With GGA-PBEsol, we obtain for Hf1 N2 Ti1 in P4/mmm (1/1 SL) a density of states within about 0.4 eV of the Fermi energy of 0.401 states/eV per atom, a free-carrier plasma energy averaged over all directions of 7.970 eV, a free-carrier plasma energy in the ab plane of 7.973 eV, a ħω_p,c of 7.965 eV, a product of resistivity and electron mean free path, averaged over directions of 6.263 10⁻¹⁶ Ω m² and a bulk resistivity × MFP, basal plane of 6.281 10⁻¹⁶ Ω m². With GGA-PBE, we obtain for $\mathrm{Fe_{Ni}}$ in Ni2 Ru1 Si6 in P$\bar{3}$m1 (with 25% iron) a density of states within about 0.4 eV of the Fermi energy of 0.394 states/eV per atom. With LDA, we obtain for a neutral Se vacancy in PdSe2 in Pa-3 (24-atom cell) a density of states within about 0.4 eV of the Fermi energy of 0.575 states/eV per atom. Calculations on Al4 Cu2 Nb1 Ti1 in P$\bar{4}$m2 with revPBE yield a density of states within about 0.4 eV of the Fermi energy of 0.782 states/eV per atom. Calculations on B2 TaMo with SCAN yield a density of states within about 0.4 eV of the Fermi energy of 0.636 states/eV per atom. With GGA-PBEsol, we obtain for neutral $\mathrm{Rh_{i}}$ in fcc rhodium metal (calculated in a cell of 27 atoms) a density of states within about 0.4 eV of the Fermi energy of 1.281 states/eV per atom. With SCAN, we obtain for $\mathrm{Cu_{Zn}}$ in B2 YZn (1 of 16 replaced) a density of states within about 0.4 eV of the Fermi energy of 0.778 states/eV per atom. With GGA-PBEsol, we obtain for $\mathrm{W_{Cr}}$ in Cr1 Ge3 La1 in P6$_3$/mmc (with 25% tungsten) a density of states within about 0.4 eV of the Fermi energy of 0.430 states/eV per atom, a spin polarization around the Fermi energy of -0.12 %, a total spin moment m$_s$ of the cell of 4.546 μ_B and a largest local spin magnetic moment μ$_{spin}$ of 1.654 μ_B. With r²SCAN, we obtain for $\mathrm{Zn_{Al}}$ in Al1 Nb1 Ru2 in Fm$\bar{3}$m (1 of 8 replaced) a density of states within about 0.4 eV of the Fermi energy of 0.239 states/eV per atom. Calculations on $\mathrm{Ga_{Al}}$ in Al1 C2 Nb3 in P6$_3$/mmc (with 16.7% gallium) with GGA-PBE yield a density of states within about 0.4 eV of the Fermi energy of 0.295 states/eV per atom. Calculations on NaCl-type yttrium antimonide with GGA-PBEsol (remark: doubtful) yield a density of states within about 0.4 eV of the Fermi energy of 0.153 states/eV per atom. With LDA, we obtain for Cu1 Y1 in R$\bar{3}$m a density of states within about 0.4 eV of the Fermi energy of 0.709 states/eV per atom. Calculations on Ca1 La1 in P4/nmm (2/2 SL) with PBE+D3 yield a density of states within about 0.4 eV of the Fermi energy of 1.351 states/eV per atom. Calculations on Al substituting for Ge in Cu3Ge in P-6m2 (1 in 9) with GGA-PBEsol yield a density of states within about 0.4 eV of the Fermi energy of 0.330 states/eV per atom. With LDA+SOC, we obtain for Sn3SiGe4 in P-43m a density of states within about 0.4 eV of the Fermi energy of 0.067 states/eV per atom. With r²SCAN, we obtain for a neutral Ge vacancy (site 1 of 2) in CuGaGe2O6 in R3 (40-atom cell) (remark: doubtful) a density of states within about 0.4 eV of the Fermi energy of 0.277 states/eV per atom.